GaAlBN3 (#44); r2SCAN meta-GGA (remark: without LO-TO splitting); highest Γ-point phonon frequency: 977 cm-1
ScPt2Sn (#225); r2SCAN meta-GGA (remark: has imaginary modes; without LO-TO splitting); highest Γ-point phonon frequency: 209 cm-1